DFT results

Formula; Space group; System; Method; Remark; Result
Ta0.5V1.5GaC; P63/mmc; random alloy; r2SCAN; -; "mixing enthalpy 15.5 meV/atom; alloy interaction parameter 0.166 eV per shared site; ρ_calc 8.30 g/cc; V/V_Vegard − 1 0.7 %"
Nb₃TeS₃; P6₃/m; substitutionally disordered alloy; r²SCAN+rVV10; -; "mixing enthalpy 47.9 meV/atom; alloy interaction parameter 0.447 eV per shared site; ρ_calc 5.69 g/cc; V/V_Vegard − 1 0.6 %"
MgGe₀.₆₂₅Si₀.₃₇₅As₂; I4̄2d; substitutionally disordered alloy; r2SCAN; -; "mixing enthalpy 0.5 meV/atom; alloy interaction parameter 0.009 eV per shared site; ρ_calc 3.95 g/cc; V/V_Vegard − 1 0.0 %"
B0.969Ga0.031P; F-43m; random alloy; r2SCAN; -; "mixing enthalpy 28.6 meV/atom; alloy interaction parameter 1.920 eV per shared site; ρ_calc 3.04 g/cc; V/V_Vegard − 1 0.0 %"
Zr₀.₄₈₆Po₀.₅₁₄O₂; Fm3̄m; substitutionally disordered alloy; r2SCAN; The cell didn't keep the structure that is given, since its atoms moved up to 0.9 Å from their sites, so its values are those of a distorted form; "mixing enthalpy -1.8 meV/atom; alloy interaction parameter -0.021 eV per shared site; ρ_calc 7.86 g/cc; V/V_Vegard − 1 5.7 %"
Ca0.125La0.875VO3; Pnma; random alloy; r²SCAN+U; -; "mixing enthalpy -1.7 meV/atom; alloy interaction parameter -0.079 eV per shared site; spin magnetisation per atom 0.00 μ_B/atom; ρ_calc 6.25 g/cc; V/V_Vegard − 1 0.1 %"
Mo₀.₆₅Hf₀.₃₅Se₂; R3m; substitutionally disordered alloy; r²SCAN+rVV10; -; "mixing enthalpy 70.3 meV/atom; alloy interaction parameter 0.927 eV per shared site; spin magnetisation per atom 0.03 μ_B/atom; ρ_calc 7.11 g/cc; V/V_Vegard − 1 -0.8 %"
GaTeSe (Se fraction 0.886); P6₃/mmc; substitutionally disordered alloy; r²SCAN+rVV10; -; "mixing enthalpy 6.2 meV/atom; alloy interaction parameter 0.124 eV per shared site; ρ_calc 5.05 g/cc; V/V_Vegard − 1 0.6 %"
V0.5Nb0.5B; Cmcm; random alloy; r2SCAN; -; "mixing enthalpy 67.4 meV/atom; alloy interaction parameter 0.540 eV per shared site; ρ_calc 6.68 g/cc; V/V_Vegard − 1 1.3 %"
Ge₀.₆₂₂Cd₀.₃₇₈Te; R3m; substitutionally disordered alloy; r²SCAN+rVV10; -; "mixing enthalpy 4.6 meV/atom; alloy interaction parameter 0.039 eV per shared site; ρ_calc 6.56 g/cc; V/V_Vegard − 1 -0.3 %"
YV₀.₅Mn₀.₅O₃; Pnma; substitutionally disordered alloy; r²SCAN+U; -; "mixing enthalpy 4.5 meV/atom; alloy interaction parameter 0.090 eV per shared site; spin magnetisation per atom 0.60 μ_B/atom; ρ_calc 5.56 g/cc; V/V_Vegard − 1 0.1 %"
Ca₄Bi₁.₄₆₇As₀.₅₃₃O; I4/mmm; substitutionally disordered alloy; r²SCAN+rVV10; -; "mixing enthalpy 8.3 meV/atom; alloy interaction parameter 0.148 eV per shared site; ρ_calc 4.93 g/cc; V/V_Vegard − 1 0.4 %"
ZrIr0.25Mn0.75Ge; Pnma; random alloy; r2SCAN; -; "mixing enthalpy 5.6 meV/atom; alloy interaction parameter 0.090 eV per shared site; ρ_calc 8.26 g/cc; V/V_Vegard − 1 -0.2 %"
Pb₀.₅Mn₀.₅Se; Fm3̄m; substitutionally disordered alloy; r²SCAN+rVV10; -; "mixing enthalpy 67.4 meV/atom; alloy interaction parameter 0.539 eV per shared site; spin magnetisation per atom 0.00 μ_B/atom; ρ_calc 7.04 g/cc; V/V_Vegard − 1 3.3 %"
GdTi₀.₆₂₅Sc₀.₃₇₅O₃; Pnma; substitutionally disordered alloy; r²SCAN+U; -; "mixing enthalpy 3.8 meV/atom; alloy interaction parameter 0.082 eV per shared site; spin magnetisation per atom 1.28 μ_B/atom; ρ_calc 6.91 g/cc; V/V_Vegard − 1 0.0 %"
(Al₀.₉₇₉Lu₀.₀₂₁)₂O₃; R3̄c; substitutionally disordered alloy; r2SCAN; -; "mixing enthalpy 15.6 meV/atom; alloy interaction parameter 1.917 eV per shared site; ρ_calc 4.18 g/cc; V/V_Vegard − 1 0.1 %"
IrAlSc (Sc fraction 0.767); Pm3̄m; substitutionally disordered alloy; r2SCAN; -; "mixing enthalpy 16.4 meV/atom; alloy interaction parameter 0.183 eV per shared site; ρ_calc 12.25 g/cc; V/V_Vegard − 1 0.0 %"
Zn(Al₀.₈₇₅Ga₀.₁₂₅)₂O₄; Fd3̄m; substitutionally disordered alloy; r2SCAN; -; "mixing enthalpy 2.5 meV/atom; alloy interaction parameter 0.079 eV per shared site; ρ_calc 4.83 g/cc; V/V_Vegard − 1 0.0 %"
Nb₀.₇₅Ta₀.₂₅Al₃; I4/mmm; substitutionally disordered alloy; r2SCAN; -; "mixing enthalpy -0.6 meV/atom; alloy interaction parameter -0.014 eV per shared site; ρ_calc 5.17 g/cc; V/V_Vegard − 1 0.0 %"
(Ni₀.₆₂₅Mg₀.₃₇₅)₂GeO₄; Fd3̄m; substitutionally disordered alloy; r²SCAN+U; -; "mixing enthalpy -6.0 meV/atom; alloy interaction parameter -0.089 eV per shared site; ρ_calc 5.42 g/cc; V/V_Vegard − 1 -0.1 %"
Zr₅Pt₁.₅Ir₁.₅; P6₃/mcm; substitutionally disordered alloy; r2SCAN; -; "mixing enthalpy -3.6 meV/atom; alloy interaction parameter -0.038 eV per shared site; ρ_calc 10.98 g/cc; V/V_Vegard − 1 0.0 %"
Cd₀.₉₃₉Pb₀.₀₆₁Te; F4̄3m; substitutionally disordered alloy; r²SCAN+rVV10; -; "mixing enthalpy 7.2 meV/atom; alloy interaction parameter 0.254 eV per shared site; ρ_calc 5.82 g/cc; V/V_Vegard − 1 -0.8 %"
CoCuMnSn; Fm-3m; random alloy; r2SCAN; -; "mixing enthalpy 1.8 meV/atom; alloy interaction parameter 0.014 eV per shared site; spin magnetisation per atom 1.30 μ_B/atom; ρ_calc 8.68 g/cc; V/V_Vegard − 1 1.1 %"
Pb₀.₁₁₄Ge₀.₈₈₆Te; Fm3̄m; substitutionally disordered alloy; r²SCAN+rVV10; The cell didn't keep the structure that is given, since the atoms of one kind of site moved 0.17 Å together, so its values are those of a distorted form; "mixing enthalpy -8.4 meV/atom; alloy interaction parameter -0.166 eV per shared site; ρ_calc 6.34 g/cc; V/V_Vegard − 1 4.4 %"